First-principles data

| Formula | Space group | Method | Total spin moment per formula unit [μB] |
|---|---|---|---|
| SiTe2 | I-42d | r²SCAN | 0.00 |